Compound, Space group, Functional, Remark, Result
TaIrNi2, P4/mmm, r2SCAN meta-GGA, -, unit cell volume 52.23 Å³; number of formula units Z 1
monoclinic SnTiZr2S8, C2/c, PET-OMat-S+D3(BJ) (machine-learned potential), -, volume of the conventional unit cell 1049 Å³; number of formula units Z 4
tetragonal Ga4Cu3MgSr2, P-4m2, r2SCAN meta-GGA, -, unit cell volume 198.5 Å³; number of formula units Z 1; volume per atom 19.85 Å³
orthorhombic AlNiIrCu, Pmmm, DFT (PBEsol), -, volume of the conventional unit cell (Z = 1) 48.95 Å³
monoclinic Hg2MgTe3, Cc, r2SCAN+rVV10, -, cell volume V (24 atoms) 822.0 Å³
rhombohedral ScSb3STe5, R3m, DFT-LDA, -, "unit cell volume (hexagonal axes, Z = 3) 873.0 Å³"
SrAlSi, P-6m2, r2SCAN meta-GGA, -, volume of the unit cell (Z = 1) 74.73 Å³
tetragonal CrFeRb2F6, I4/mmm, r2SCAN+U, -, unit cell volume (20 atoms) 301.8 Å³
orthorhombic BiSbO4, Cmmm, DFT (PBE), -, conventional cell volume 177.0 Å³; number of atoms in the cell 12; volume per atom 14.75 Å³
orthorhombic FeCrW2Mn12, Imm2, r2SCAN meta-GGA, doubtful, unit cell volume (Z = 2) 417.9 Å³
monoclinic V2CuNa2O8, P2_1, r2SCAN+U, -, unit-cell volume 342.9 Å³; number of atoms in the cell 26; volume per atom 13.19 Å³
monoclinic Sc2Cd2O5, C2/m, r2SCAN meta-GGA, -, cell volume V 234.7 Å³; number of atoms in the cell 18
monoclinic SnAsO4F, C2/m, SevenNet-0 (machine-learned potential), -, unit cell volume (Z = 4) 420.7 Å³
Ca2Y, I4/mmm, DFT (PBEsol), -, cell volume V (6 atoms) 220.4 Å³; volume per atom 36.74 Å³
hexagonal Nb2HfZrN4, P-6m2, DFT (PBEsol), -, cell volume V 87.80 Å³; number of atoms in the cell 8
PbSnGe2Te4, Cm, HSE06 hybrid DFT, -, conventional cell volume (Z = 2) 492.3 Å³